Simulation summary

According to PET-OMat-S (machine-learned potential), WCo₃Si₈ (Cmmm, orthorhombic) has a cell volume V (Z = 2) of 333.5 Å³.

At the r²SCAN level, Li₂Mo₃S₄ (P1, triclinic) shows a cell volume V of 296.6 Å³, a number of formula units Z of 2 and a volume per atom of 16.48 Å³.

According to r²SCAN, Fe₃MnNi₁₂ (P4/mmm, tetragonal) has a cell volume V (16 atoms) of 175.0 Å³ and a volume per atom of 10.93 Å³.

At the r²SCAN+rVV10 level, Ga₃P₂Se (P3̄m1, trigonal) shows a cell volume V of 260.4 Å³, a number of formula units Z of 2 and a volume per atom of 21.70 Å³.

At the r²SCAN level, Cu2AuIn2 (P3m1) shows a cell volume V (5 atoms) of 89.12 Å³.

According to PBE, Rh6PbAs4 (P-6m2) has a cell volume V (Z = 1) of 177.0 Å³ and a volume per atom of 16.09 Å³.

At the HSE06 level, LiTl2TiCl6 (P-3m1) shows a cell volume V of 268.4 Å³ and a number of atoms in the cell of 10.

According to MEAM (force field), face-centered cubic Li has a cell volume V (4 atoms) of 85.02 Å³.